DFT results

MnP2S8 (space group No. 2) by r²SCAN+rVV10 → cell volume V 242.4 Å³, number of formula units Z 1, volume per atom 22.04 Å³
Ga7NP6 (space group No. 160) by PET-OMat-S (machine-learned potential) → cell volume V (hexagonal axes) 821.6 Å³, number of atoms in the cell 42, volume per atom 19.56 Å³
LaNi4Sn2 (space group No. 140) by r²SCAN+rVV10 → unit cell volume (28 atoms) 463.1 Å³, volume per atom 16.54 Å³
Ti3CoPd2Ge3 (space group No. 38) by r²SCAN → conventional cell volume (18 atoms) 267.8 Å³
HfMn6Sn6 (space group No. 191) by r²SCAN → unit cell volume 242.8 Å³, number of formula units Z 1
WMoS4 (space group No. 8) by GFN1-xTB (tight binding) (remark: doubtful: it relaxed to a cell whose proportions differ from the given one's by over 8%) → cell volume V 206.1 Å³, number of atoms in the cell 12
TlYSe2 (space group No. 140) by vdW-DF2 → volume of the unit cell (Z = 4) 539.5 Å³
Rb2Mn2Nb4O13 (space group No. 12) by PBE+U → cell volume V 645.5 Å³, number of atoms in the cell 42, volume per atom 15.37 Å³
Na2ZnH2Te (space group No. 62) by r²SCAN+rVV10 → unit cell volume 459.4 Å³, number of atoms in the cell 24, volume per atom 19.14 Å³
LuNi4Al (space group No. 216) by optB88-vdW → volume of the conventional unit cell (24 atoms) 321.7 Å³, volume per atom 13.40 Å³
ZrCoBi (space group No. 216) by GGA-PBE → unit cell volume (Z = 4) 241.0 Å³
CrMnPt2Cd2 (space group No. 6) by GGA-PBE → cell volume V (6 atoms) 121.8 Å³
Ba6RuPtPd8Au8 (space group No. 3) by r²SCAN → conventional cell volume 515.6 Å³, number of formula units Z 1, volume per atom 21.48 Å³
BaAuTl3 (space group No. 107) by r²SCAN → unit cell volume 303.6 Å³, number of atoms in the cell 10
CoInTeO5 (space group No. 143) by r²SCAN+U+rVV10 → unit cell volume (48 atoms) 595.2 Å³
PdP2 (space group No. 205) by rSCAN → unit-cell volume 188.9 Å³, number of formula units Z 4
KIn2ClBr2 (space group I4/mmm) by HSE → unit cell volume (Z = 2) 432.8 Å³
Mg4SnB2 (space group No. 12) by r²SCAN → cell volume (42 atoms) 721.6 Å³, volume per atom 17.18 Å³
Cr3Tc2C4 (space group No. 160) by r²SCAN → volume of the unit cell (hexagonal axes) 250.6 Å³, number of atoms in the cell 27
HfW2C2 (space group R-3m) by MACE-MPA-0 (machine-learned potential) → unit cell volume (hexagonal axes) 186.1 Å³, number of atoms in the cell 15, volume per atom 12.41 Å³
Ga3AlSbAs3 (space group No. 25) by GFN1-xTB (tight binding) → unit cell volume (8 atoms) 196.3 Å³
Mg4TeSe3 (space group P-43m) by GGA-PBEsol → cell volume 222.7 Å³, number of formula units Z 1
In3GaAs4 (space group No. 139) by PET-OMat-S (machine-learned potential) → unit cell volume 366.2 Å³, number of formula units Z 2
B2Ga4As3Sb3 (space group P3m1) by r²SCAN → unit cell volume 272.2 Å³, number of atoms in the cell 12